Crystal, Symmetry, Functional, Longitudinal speed of sound in a polycrystal [km/s], Transverse speed of sound in a polycrystal [km/s], Elastic Debye temperature [K]
TaV2B6 (tantalum vanadium boride), R-3m, PBEsol, 8.855, 5.454, 887.8